formula & symmetry & functional & result \\
\hline
Pb8S5SeTe2 & P2/m, monoclinic & PET-MAD-S 1.6 (machine-learned potential) & unit cell volume (16 atoms) 466.3 Å³ \\
chalcopyrite AgAlSe2 & - & MACE-MPA-0 (machine-learned potential) & unit cell volume (Z = 4) 406.3 Å³; volume per atom 25.39 Å³ \\